First-principles data

With DFT-r2SCAN, we obtain for LuAuSn [F-43m] a net spin moment of 0.00 μ_B/atom. Calculations on Nb$_{15}$VAl$_{7}$SiC$_{8}$ [No. 156] with DFT-r2SCAN yield a net spin moment of 0.00 μ_B/atom. With r2SCAN+rVV10, we obtain for Sc$_{6}$Ga$_{3}$O$_{2}$ [No. 139] a net spin moment of 0.00 μ_B/atom. In the lab, HgCr2Se4 (Fd-3m) shows a saturation moment per atom of 0.806 μB (spinel). Calculations on spinel mercury chromium selenide with r2SCAN+rVV10 yield a net spin moment of 0.86 μ_B/atom.